Computed values

non-crystalline titanium-zirconium-nickel (47 at.% Ti, 27 at.% Zr and 26 at.% Ni)
functional: r2SCAN
remark: a learned potential made the glass; this method failed its lab check
κ_total(600 K): 9.20 W/m-K